CoMnWO₆ (P3̄1c) | r2SCAN+U | hole effective density of states (Nv) at 300 K: 1.4e+20 cm^-3 | ΔE to next VB (same spin): 0.00 eV | E_VBM − E_VBM(opposite spin): 0.21 eV
Cs₂MnPdBr₆ (Fm3̄m) | r2SCAN+U+rVV10 | hole effective density of states (Nv) at 300 K: 3e+20 cm^-3 | ΔE to next VB (same spin): 0.00 eV | E_VBM − E_VBM(opposite spin): 0.33 eV
Na₂InPuF₈ (Pmmm) | r2SCAN | hole effective density of states (Nv) at 300 K: 1.9e+21 cm^-3 | ΔE to next VB (same spin): 0.00 eV
Rb₂UNpSe₆ (Fm3̄m) | r2SCAN+rVV10 | hole effective density of states (Nv) at 300 K: 1.2e+20 cm^-3 | ΔE to next VB (same spin): 0.00 eV | E_VBM − E_VBM(opposite spin): 0.15 eV
Cu₃Mn(SeO₃)₄ (P1̄) | r2SCAN+U | hole effective density of states (Nv) at 300 K: 2.8e+20 cm^-3 | ΔE to next VB (same spin): 0.76 eV | E_VBM − E_VBM(opposite spin): 0.81 eV